Calculated properties

Formula	Symmetry	Functional	Result
barium silver bismuth sulfide Ba₂Ag₅BiS₆	C2/m	GGA-PBEsol	unit cell volume 631.2 Å³; number of atoms in the cell 28
strontium magnesium selenide Sr₂MgSe₃	P-3m1	GGA-PBEsol	unit cell volume (Z = 1) 158.5 Å³
Mo2Sn3Sb	Fmm2	HSE	unit cell volume (Z = 4) 488.5 Å³
MgGa₂GeN₄	Amm2	PET-OMAD-S (machine-learned potential)	unit cell volume 186.9 Å³; number of atoms in the cell 16; volume per atom 11.68 Å³
SnRu₂Se₂I₄	C2/m	r²SCAN	unit cell volume (18 atoms) 537.8 Å³
barium indium nitride Ba₃InN	Pm-3m	GGA-PBE	unit cell volume 175.1 Å³; number of formula units Z 1
intermetallic Ni₉PdPt₂	P4/mmm	r²SCAN	unit cell volume 142.2 Å³; number of formula units Z 1
ordered InAs₀.₇₅P₀.₂₅	Cm	GGA-PBE	unit cell volume 457.4 Å³; number of atoms in the cell 16
Al₇N₃As₃Sb	Imm2	GGA-PBEsol	unit cell volume 478.3 Å³; number of formula units Z 2; volume per atom 17.08 Å³
silver vanadium niobium oxide Ag₂VNbO₆	R3	GGA-PBE	unit cell volume (hexagonal axes) 363.4 Å³; number of atoms in the cell 30; volume per atom 12.11 Å³
In5As2Sb3	Imm2	GGA-PBEsol	unit cell volume 638.3 Å³; number of formula units Z 2
WMoGe₂Si₂	Amm2	PET-OMAD-S (machine-learned potential)	unit cell volume 169.1 Å³; number of formula units Z 2; volume per atom 14.09 Å³
CsMgCl3	R-3m	r²SCAN	unit cell volume (hexagonal axes) 1236 Å³; number of atoms in the cell 45; volume per atom 27.47 Å³
rubidium potassium copper oxide Rb₃K₃Cu₂O₂	P-4m2	SevenNet-0 (machine-learned potential)	unit cell volume 334.0 Å³; number of atoms in the cell 10; volume per atom 33.40 Å³
CdInAsS	R3m	PET-MAD-S 1.6 (machine-learned potential)	unit cell volume (hexagonal axes, 12 atoms) 324.1 Å³; volume per atom 27.00 Å³
intermetallic Fe₂CoPtNi₈	Amm2	PET-OMat-S (machine-learned potential)	unit cell volume 273.6 Å³; number of formula units Z 2
Hf2Ag	I4/mmm	SevenNet-l3i5 (machine-learned potential)	unit cell volume 124.8 Å³; number of formula units Z 2
MgSc2Hf	P4/mmm	LDA	unit cell volume (Z = 1) 86.67 Å³
InAlAsSb	P3m1	GGA-PBEsol	unit cell volume 114.7 Å³; number of atoms in the cell 4; volume per atom 28.68 Å³
HgGaSTe	P-3m1	HSE06+D3(BJ)	unit cell volume (Z = 2) 192.2 Å³
Rb2WCl6	Fm-3m	MACE-MPA-0 (machine-learned potential)	unit cell volume 1094 Å³; number of atoms in the cell 36
ordered Sn₀.₅Si₀.₅O₂	P-42₁m	GGA-PBE	unit cell volume (12 atoms) 123.6 Å³; volume per atom 10.30 Å³
Cu6Mn9O20	C2/m	r²SCAN+U	unit cell volume (Z = 4) 1462 Å³
zinc-blende CdTe	F-43m	LDA	unit cell volume 263.2 Å³; number of formula units Z 4